[r²SCAN+D4] Hg2(HF2)F·2H2O [Cmmm]: cell volume (Z = 2) = 348.7 Å³